Computed values

Task: estimate the DFT-r2SCAN result for Ba<sub>2</sub>PbO<sub>3</sub> (space group P-1).
Answer: energy separation between the two highest valence bands 0.03 eV

Task: estimate the DFT-HSE06 result for NaYNiH<sub>6</sub> (space group F-43m).
Answer: calculated direct gap E<sub>g</sub>^dir 1.33 eV

Task: estimate the r²SCAN+U result for CsRa2Cr2F11 (space group I4/mmm).
Answer: shortest Cr–F distance 1.91 angstrom, shortest Ra–F distance 2.84 angstrom and shortest Cs–F distance 3.16 angstrom

Q: What does DFT-PBEsol give for SrCeBiAuO<sub>6</sub> (space group Pm)?
A: The compression modulus is 100 GPa.

Q: What does DFT-HSE06 give for Zn3GeP2Se2 (space group Pm)?
A: The calculated band gap is 0.6 eV.

Task: estimate the GW (G0W0@r²SCAN) result for TiMnIrSi (space group F-43m).
Answer: quasiparticle residue at the top of the valence band 0.74 and Z factor at the conduction band edge 0.74

Q: What does RPA@r²SCAN give for CdB2SiO6 (space group R-3)?
A: The enthalpy of formation is -2.5 eV per atom.

Task: estimate the DFT-r2SCAN result for a (10-10)-oriented ScRuP surface (space group P-62m) (Sc termination above P).
Answer: workfunction 3.6 eV

Q: What does DFT-PBEsol give for Hf<sub>2</sub>TiRh (space group P4/mmm)?
A: The min. optical phonon freq. at Γ (imag. as negative) is 86.22 cm-1.

Q: What does DFT-r2SCAN give for MoPd<sub>6</sub>Cu (space group P4/mmm)?
A: The ε<sub>2</sub>^inter(3 eV) is 16 and the ε<sub>2</sub>^inter(5 eV) is 5.8.

Task: estimate the DFT-r2SCAN result for WNi<sub>14</sub>Ge (space group P4/mmm).
Answer: nearest-neighbour Ni–Ni distance 2.47 angstrom, shortest Ni–Ge distance 2.50 angstrom and shortest W–Ni distance 2.50 angstrom

Q: What does DFT-r2SCAN give for LaCoP (space group I4<sub>1</sub>md)?
A: The small-sphere absorption in water over the 400–700 nm range is 15 μm²/μm³ and the small-sphere absorption in water over the 700–1350 nm range is 4.1 μm²/μm³.

Task: estimate the r²SCAN+U result for Li<sub>2</sub>Cu<sub>2</sub>F<sub>5</sub> (space group P-1).
Answer: maximum local spin magnetic moment μ<sub>spin</sub> within a sphere 0.51 μB

Q: What does DFT-r2SCAN give for LaB<sub>6</sub> (space group Pm-3m)?
A: The compression modulus is 180 GPa.
In experiments on it, the bulk modulus is 170 GPa (200 K, from elastic constants).

Task: estimate the DFT-PBEsol result for HfTaHgC (space group R3m).
Answer: average volume per atom 16 Å³/atom

Task: estimate the DFT-r2SCAN result for SrIn2Sn2 (space group R-3m).
Answer: average volume per atom 30 Å³/atom

Q: What does DFT-r2SCAN give for HfZr2Pd4P4 (space group Pm)?
A: The average volume per atom is 17 Å³/atom.

Q: What does DFT-r2SCAN give for Ca<sub>3</sub>La<sub>2</sub>Pt<sub>4</sub> (space group P2<sub>1</sub>/c)?
A: The density of states at the Fermi energy is 0.35 per eV per atom.

Task: estimate the DFT-r2SCAN result for AgGa(SeO4)2 (space group C2/m) (remark: without LO-TO splitting).
Answer: highest optical phonon frequency at Γ 960 cm-1

Task: estimate the r²SCAN+U result for Ba<sub>3</sub>V<sub>2</sub>O<sub>7</sub> (space group I4/mmm).
Answer: calculated direct gap E<sub>g</sub>^dir 0.77 eV

Task: estimate the DFT-r2SCAN result for CrRh<sub>6</sub>Ga (space group P4/mmm).
Answer: stiffness coefficient c<sub>11</sub> 351 GPa, stiffness coefficient c<sub>12</sub> 182 GPa, stiffness coefficient c<sub>13</sub> 187 GPa, stiffness coefficient c<sub>33</sub> 333 GPa, stiffness coefficient c<sub>44</sub> 152 GPa and stiffness coefficient c<sub>66</sub> 158 GPa

Q: What does r²SCAN+rVV10 give for Ba<sub>3</sub>GaO (space group Pnma)?
A: The electric field gradient V<sub>zz</sub> at Ga is -1.79 ×10²¹ V/m², the Ga-site field-gradient asymmetry parameter is 0.25, the magnitude of e²qQ/h at the Ga site is 7.38 MHz, the highest nuclear quadrupole resonance frequency of gallium is 3.73 MHz, the electric field gradient V<sub>zz</sub> at O is -0.31 ×10²¹ V/m² and the O-site field-gradient asymmetry parameter is 0.58.

Task: estimate the DFT-r2SCAN result for Hf<sub>6</sub>O (space group R-3) (remark: without LO-TO splitting).
Answer: highest optical phonon frequency at Γ 423 cm-1

Q: What does DFT-r2SCAN give for the (012) surface of CoNi3Si4 (space group P21/m) (ending in 4 Si over CoNi3)?
A: The tensile surface stress τ averaged over in-plane directions is -0.9 N/m.

Q: What does r²SCAN + SOC give for TaFe<sub>5</sub> (space group Cmmm)?
A: The spin-only magnetisation is 1.67 T.

Task: estimate the vdW-DF2 result for Hf<sub>2</sub>TaZrS<sub>8</sub> (space group P3m1).
Answer: enthalpy of formation -1.6 eV per atom

Task: estimate the r²SCAN shifted to the HSE06 gap result for BeP<sub>2</sub> (space group C2/c).
Answer: refractive index in the long-wavelength limit 2.94, optical permittivity ε<sub>opt</sub> 8.67, n at 589 nm 3.22, zero-frequency electronic birefringence Δn(0) 0.031, birefringence value (Δn) at λ = 589 nm 0.043 and direct optical absorption onset E<sub>onset</sub> at 1 μm⁻¹ 2.19 eV

Q: What does DFT-r2SCAN give for LaSc<sub>2</sub>S<sub>4</sub> (space group Cmcm)?
A: The shear elastic modulus is 45.9 GPa, the elastic modulus is 117 GPa, the Poisson's ratio σ is 0.27, the crystallographic density D<sub>x</sub> is 3.98 g/cm3, the bulk modulus B is 84.0 GPa and the universal elastic anisotropy (A<sub>U</sub>) is 0.30.

Q: What does PBE0 give for a nitrogen vacancy complexed with a magnesium dopant on a silicon site (VN–MgSi) in beta-Si<sub>3</sub>N<sub>4</sub>?
A: The pairing energy (positive means attraction) for Mg<sub>Si</sub><sup>×</sup> + V<sub>N</sub><sup>•</sup> ⇌ (Mg<sub>Si</sub>-V<sub>N</sub>)<sup>•</sup> is 3.80 eV, the pairing energy (positive means attraction) for Mg<sub>Si</sub>′′ + V<sub>N</sub><sup>•</sup> ⇌ (Mg<sub>Si</sub>-V<sub>N</sub>)′ is 3.12 eV, the pairing energy (positive means attraction) for Mg<sub>Si</sub>′′ + V<sub>N</sub><sup>×</sup> ⇌ (Mg<sub>Si</sub>-V<sub>N</sub>)′′ is 1.61 eV and the pairing energy (positive means attraction) for Mg<sub>Si</sub>′′ + V<sub>N</sub>′ ⇌ (Mg<sub>Si</sub>-V<sub>N</sub>)′′′ is -0.28 eV.

Q: What does DFT-r2SCAN give for YIn<sub>2</sub>F<sub>4</sub> (space group I4/mmm)?
A: The small-sphere absorption in water over the 400–700 nm range is 91 μm²/μm³ and the small-sphere absorption in water over the 700–1350 nm range is 2.5 μm²/μm³.

Q: What does DFT-HSE06 give for Sc2NiAs (space group Amm2) (-2% biaxial strain in the (001) plane)?
A: The min. optical phonon freq. at Γ (imag. as negative) is 141.6 cm-1.

Task: estimate the DFT-r2SCAN result for Ag2Mn3V3O12 (space group C2/c).
Answer: enthalpy of formation -2.1 eV per atom